Simulation summary

The 193Ir Mössbauer spectrum of cubic PtIr7 in Fm-3m was studied in r²SCAN, where its site-averaged isomer shift δIS (rel. to Ir metal) equals -0.10 mm/s.
The 193Ir Mössbauer spectrum of monoclinic Ir6Nb3Zr in P2_1/m was studied in r²SCAN, where its site-averaged isomer shift δIS (rel. to Ir metal) equals 0.83 mm/s.
The 193Ir Mössbauer spectrum of Ru2Ir3 in P21/m was studied in r²SCAN, where its site-averaged isomer shift δIS (rel. to Ir metal) equals 0.39 mm/s.
The 193Ir Mössbauer spectrum of ScIr5P in P4/mmm was studied in r²SCAN, where its site-averaged isomer shift δIS (rel. to Ir metal) equals 0.06 mm/s.
Within r²SCAN, the 193Ir Mössbauer spectrum of hexagonal GaIrTa in P-62m is found to have a site-averaged isomer shift δIS (rel. to Ir metal) of 0.49 mm/s.
The 193Ir Mössbauer spectrum of tetragonal Al2AuIr2CrTi2 in P-4m2 was studied in r²SCAN, where its site-averaged isomer shift δIS (rel. to Ir metal) equals 0.80 mm/s.